DFT results

* Ca<sub>3</sub>AgO<sub>4</sub> (Cmmm): DFT-r2SCAN electron mass (along b) 2.5 m_e, electron mass (along a) 3.5 m_e, electron mass (along c) 5.0 m_e
* Sc<sub>4</sub>Ir<sub>2</sub>Ga (R-3m): DFT-r2SCAN states at Fermi level with spin-orbit coupling 0.51 per eV per atom